Calculated properties

According to PET-OMat-S (machine-learned potential), Ca2SbPO6 (Cmcm) has a volume of the unit cell (Z = 4) of 629.1 Å³.

According to r2SCAN+rVV10, C5Cl5 (Cm) has a volume of the unit cell of 387.4 Å³ and a number of formula units Z of 2.

At the r2SCAN meta-GGA level, TiNb2 (Fd-3m) shows a volume of the unit cell (Z = 8) of 447.5 Å³.

According to r2SCAN meta-GGA, B₉C₂N₉ (R3m) has a volume of the unit cell (hexagonal axes, 60 atoms) of 352.2 Å³.

According to HSE06 hybrid DFT, K4Bi3SbO12 (R3) has a volume of the unit cell (hexagonal axes, 60 atoms) of 999.0 Å³.

At the SevenNet-0 (machine-learned potential) level, Nb3Mo2Co (P4/mmm) shows a volume of the unit cell (6 atoms) of 97.03 Å³.

At the r2SCAN+U level, FeHF₃(HF₂) (Cc) shows a volume of the unit cell (Z = 4) of 404.2 Å³.

According to DFT (PBEsol), In₂AlN₃ (I-4m2) has a volume of the unit cell of 163.4 Å³, a number of atoms in the cell of 12 and a volume per atom of 13.61 Å³.

According to SG4, Li₇Nb₁₂N₂₄ (P-1) has a volume of the unit cell of 507.2 Å³ and a number of formula units Z of 1.

At the r2SCAN meta-GGA level, Cr₄ZrN₅ (I4/m) shows a volume of the unit cell (20 atoms) of 193.8 Å³.

At the MACE-MPA-0 (machine-learned potential) level, MgAl₂ZrO₆ (P4/mmm) shows a volume of the unit cell of 97.37 Å³, a number of formula units Z of 1 and a volume per atom of 9.737 Å³.

At the r2SCAN meta-GGA level, Ra₂YPuO₆ (Fm-3m) shows a volume of the unit cell (40 atoms) of 674.8 Å³.